DFT results

formula & space group & functional & result \\
\hline
orthorhombic RuPdInGa & Pmmm, #47 & BEEF-vdW & unit cell volume (4 atoms) 64.74 Å³ \\
monoclinic Sr₂CoCrO₆ & Cm, #8 & r²SCAN+U & unit cell volume (20 atoms) 229.4 Å³ \\
orthorhombic Mg₂CrGa₃ & Amm2, #38 & r²SCAN & unit cell volume 423.1 Å³; number of atoms in the cell 24 \\
rhombohedral Mg₂SeTe & R3̄m, #166 & HSE06 & unit cell volume (hexagonal axes) 277.2 Å³; number of formula units Z 3 \\
AuCu3-type ScPd₃ & - & PBEsol & unit cell volume (Z = 1) 61.29 Å³; volume per atom 15.32 Å³ \\
cubic BaSrUNiO₆ & F4̄3m, #216 & HSE06 & unit cell volume (Z = 4) 562.4 Å³ \\
orthorhombic Nb₃Ru₅Ir₄ & Pmmm, #47 & HSE06 & unit cell volume 172.8 Å³; number of atoms in the cell 12 \\
trigonal BiSbTe₂ & P3m1, #156 & r²SCAN+rVV10 & unit cell volume 402.7 Å³; number of atoms in the cell 12 \\
W3Ge2Si4 & Fmm2 & PBE & unit cell volume 513.9 Å³; number of formula units Z 4 \\
rhombohedral Ba₂Ca(BO₃)₂ & R3̄m, #166 & r²SCAN & unit cell volume (hexagonal axes) 456.4 Å³; number of atoms in the cell 33; volume per atom 13.83 Å³ \\
monoclinic Al₄SbSiTe₃ & C2/m, #12 & r²SCAN+D4 & unit cell volume (72 atoms) 2146 Å³; volume per atom 29.80 Å³ \\
Ca2Cu7In12 & P-3 & r²SCAN & unit cell volume (21 atoms) 433.2 Å³ \\
orthorhombic MgSbAs & I2₁2₁2₁, #24 & HSE06 & unit cell volume (Z = 4) 324.7 Å³ \\
tetragonal Zr₂CN & P4mm, #99 & SevenNet-l3i5 (machine-learned potential) & unit cell volume 153.3 Å³; number of atoms in the cell 12 \\
skutterudite-type NiP₃ & - & r²SCAN & unit cell volume (Z = 8) 473.9 Å³ \\
hexagonal Ta₂NbN₃ & P6̄2c, #190 & PET-OMat-S (machine-learned potential) & unit cell volume (Z = 2) 139.7 Å³ \\